Simulation summary

NaSi2N3 (Cmc21) / PET-MAD-S 1.6 (machine-learned potential) / unit-cell volume (24 atoms): 252.4 Å³
PdPt3Ge2Si2 (Pm) / PBE / unit-cell volume: 129.5 Å³ / number of atoms in the cell: 8
Sr$_3$Al$_2$As$_4$ (C2/c) / r²SCAN+rVV10 / unit-cell volume (Z = 4): 959.4 Å³ / volume per atom: 26.65 Å³
InGa3As2Sb2 (P-4m2) / r2SCAN / unit-cell volume: 217.5 Å³ / number of atoms in the cell: 8
La$_6$Pt$_2$Au (P$\bar{3}$1m) / vdW-DF3-opt1 / unit-cell volume: 304.4 Å³ / number of atoms in the cell: 9
Sc$_3$InAlN$_5$ (R3m) / r2SCAN / unit-cell volume (hexagonal axes, 30 atoms): 332.2 Å³
Pd$_3$AgAu$_4$In$_4$ (P3m1) / PBEsol / unit-cell volume (12 atoms): 210.0 Å³
URb2S4 (I4/mmm) / r²SCAN+rVV10 / unit-cell volume: 434.3 Å³ / number of formula units Z: 2
ordered PbSe$_{0.5}$Te$_{0.5}$ (C2/m) / PBEsol / unit-cell volume (16 atoms): 492.7 Å³
PdPtF$_6$ (R$\bar{3}$) / PBEsol / unit-cell volume (hexagonal axes, Z = 3): 321.5 Å³
PdS$_2$O$_7$ (palladium(II) disulfate) (P2$_1$/c) / r2SCAN / unit-cell volume (Z = 4): 528.0 Å³
Hg$_4$Se$_3$Te (Amm2) / LDA / unit-cell volume: 472.2 Å³ / number of formula units Z: 2 / volume per atom: 29.51 Å³